DFT results

[DFT (r2SCAN)] CsNa2Mn2F7 (space group I4/mmm): computed gap between filled and empty bands at the mesh's k-points, which can be wider than the band gap (0 if under 0.1 eV) = 3.32 eV